{"compound": "VFeRh14", "space_group": "P4/mmm", "method": "r2SCAN meta-GGA", "mean V Bader volume [Å³]": 9.1, "mean Fe Bader volume [Å³]": 9.8, "mean Rh Bader volume [Å³]": 14.2}
{"compound": "LuCuB5O10", "space_group": "Ibam", "method": "r²SCAN+U", "mean Lu Bader volume [Å³]": 11.5, "mean Cu Bader volume [Å³]": 9.3, "mean B Bader volume [Å³]": 1.4, "mean O Bader volume [Å³]": 13.7}
{"compound": "SrCaSi3", "space_group": "Cmcm", "method": "r2SCAN meta-GGA", "mean Sr Bader volume [Å³]": 19.2, "mean Ca Bader volume [Å³]": 15.2, "mean Si Bader volume [Å³]": 27.0}
{"compound": "YScPt2", "space_group": "P4/mmm", "method": "r2SCAN meta-GGA", "mean Y Bader volume [Å³]": 14.3, "mean Sc Bader volume [Å³]": 10.2, "mean Pt Bader volume [Å³]": 26.5}